DFT results

PET-OMAD-S (machine-learned potential) run on SnGeO4 (I41/a) finished: lowest ω_opt(Γ) (< 0 if imaginary) = 113.6 cm⁻¹, average linear thermal expansion coefficient at 300 K = 7.702 ppm/K, heat-capacity-weighted average of the mode Grüneisen parameters at 300 K = 1.403, constant-pressure heat capacity (Cp) at 300 K = 111.66 J/(mol K), absolute entropy at 298.15 K = 107.22 J/(mol K)
PET-MAD corrected by r²SCAN, by thermodynamic integration run on ZrAl4 (P4/nmm) finished: temperature of fusion (T_fus) = 1592 K, heat of fusion by a potential corrected by DFT = 110.0 kJ/mol, ΔV/V on melting (DFT-corrected MLIP) = 7.1 %
DFT (PBEsol) run on Heusler ScCu2In (Fm-3m) finished: lowest ω_opt(Γ) (< 0 if imaginary) = 121.1 cm⁻¹, average linear thermal expansion coefficient at 300 K = 14.14 ppm/K, heat-capacity-weighted average of the mode Grüneisen parameters at 300 K = 1.905, constant-pressure heat capacity (Cp) at 300 K = 98.40 J/(mol K), absolute entropy at 298.15 K = 145.40 J/(mol K)
PET-OMAD-S (machine-learned potential) run on Nb3VFe4Sb4 (P-43m) finished: average linear thermal expansion coefficient at 300 K = 8.388 ppm/K, heat-capacity-weighted average of the mode Grüneisen parameters at 300 K = 1.892, constant-pressure heat capacity (Cp) at 300 K = 279.2 J/(mol K), absolute entropy at 298.15 K = 345.8 J/(mol K)
DFT (PBEsol) run on RuAl (P63/mmc) finished: absolute entropy at 298.15 K = 58.08 J/(mol K)
r²SCAN+rVV10, harmonic run on PI3 (P213) finished: ratio of upper to lower edge energy of the lowest-energy phonon gap with the r2SCAN meta-GGA (taken as 1 if gapless) = 1.42, phonon zero-point energy computed with the r2SCAN functional = 21.7 meV/atom, harmonic vibrational entropy at 298 K from r2SCAN = 204.8 J/(mol K)
DFT (PBEsol) run on frankdicksonite (BaF2) finished: lowest ω_opt(Γ) (< 0 if imaginary) = 182.9 cm⁻¹, average linear thermal expansion coefficient at 300 K = 18.37 ppm/K, heat-capacity-weighted average of the mode Grüneisen parameters at 300 K = 1.722, constant-pressure heat capacity (Cp) at 300 K = 71.73 J/(mol K), absolute entropy at 298.15 K = 95.58 J/(mol K) [experiment: Grüneisen parameter 1.806 (fluorite, single crystal, 298 K), heat capacity 71.21 J/(mol K) (fluorite, 298 K), standard entropy 96.4 J/(mol K) (298 K)]
DFT (PBEsol) run on rocksalt LiCl (Fm-3m) finished: average linear thermal expansion coefficient at 300 K = 41.11 ppm/K, heat-capacity-weighted average of the mode Grüneisen parameters at 300 K = 1.863, constant-pressure heat capacity (Cp) at 300 K = 49.00 J/(mol K), absolute entropy at 298.15 K = 57.28 J/(mol K) [experiment: linear thermal expansion coefficient 44 10⁻⁶/K, Grüneisen parameter 1.81 (NaCl structure, from thermal data), heat capacity 47.99 J/(mol K) (298 K), standard entropy 59.33 J/(mol K) (298.15 K)]